compound, space group, method, permittivity at 633 nm (ε1), permittivity at 633 nm (ε2)
Cr₂MnRu, Pmmm, DFT-r2SCAN, 6.8, 25